Computed values

As3Ba (C2/m), hole transport | r2SCAN + SOC (remark: The undoped crystal's own electrons and holes change the coefficient by 10 μV/K or more up to 10²⁰ per cm³ at 300 K, up to 10²⁰ at 600 K and up to 10²⁰ at 900 K, and the second set's often at heavier doping and lower temperature too. Those values, of which some even have their sign reversed, hang on the overlap, and on giving electrons and holes the same relaxation time. r2SCAN can close a real gap) | highest power factor over relaxation time (300 K) 2.6 ×10¹⁰ W/(m K² s) | highest power factor over relaxation time (600 K) 6.2 ×10¹⁰ W/(m K² s) | highest power factor over relaxation time (900 K) 8.4 ×10¹⁰ W/(m K² s)